magnesium acetylide (MgC2) (space group No. 136) / rev-vdW-DF2 / unit cell volume (6 atoms): 76.56 Å³
Fe2S3N (space group No. 6) / r2SCAN+rVV10 / unit-cell volume (6 atoms): 71.94 Å³
Zr3Zn5 (space group No. 123) / r2SCAN+rVV10 / cell volume V: 136.1 Å³ / number of atoms in the cell: 8 / volume per atom: 17.01 Å³
fluorite-type lanthanum dihydride / DFT (PBEsol) / unit cell volume (Z = 4): 174.8 Å³
Y2MgAg4Al3 (space group No. 115) / r2SCAN meta-GGA / volume of the conventional unit cell: 204.1 Å³ / number of formula units Z: 1
Cr3Si-type Ti3Pt / r2SCAN meta-GGA / volume of the conventional unit cell (Z = 2): 127.6 Å³
TaMoCAs (space group P3m1) / SevenNet-l3i5 (machine-learned potential) / volume of the unit cell: 55.12 Å³ / number of atoms in the cell: 4 / volume per atom: 13.78 Å³
NbV2O6 (space group No. 4) / r2SCAN meta-GGA / unit-cell volume: 189.9 Å³ / number of formula units Z: 2
Pu4S3OF4 (space group No. 121) / DFT (PBEsol) / unit cell volume (Z = 2): 438.8 Å³
MgHfIr2 (space group Fm-3m) / r2SCAN+rVV10 / unit cell volume (Z = 4): 253.3 Å³ / volume per atom: 15.83 Å³
Mn2ZnAs2 (space group No. 164) / vdW-DF-cx / unit cell volume: 85.65 Å³ / number of atoms in the cell: 5 / volume per atom: 17.13 Å³
Sr2PtAl (space group No. 160) / optB88-vdW / volume of the unit cell (hexagonal axes, 12 atoms): 403.1 Å³ / volume per atom: 33.59 Å³
GaAlO3 (space group No. 155) / MACE-MPA-0+D3(BJ) (machine-learned potential) / volume of the conventional unit cell (hexagonal axes, Z = 6): 275.2 Å³
SrPtZnSi2 (space group No. 22) / PET-OMat-S (machine-learned potential) / unit cell volume: 372.8 Å³ / number of atoms in the cell: 20
LiSi6S (space group No. 166) / r2SCAN meta-GGA / unit cell volume (hexagonal axes): 935.0 Å³ / number of atoms in the cell: 48
lead(IV) sulfide (PbS2) (space group No. 58) / r2SCAN meta-GGA / volume of the unit cell (6 atoms): 168.9 Å³